Calculations on CsHO (Cmc2_1, orthorhombic) with DFT (r2SCAN) yield an εs of 11.7.